1. AgZnPO4 (space group I-4), +1.6% biaxial strain parallel to (001): PBEsol+U static dielectric constant 7.2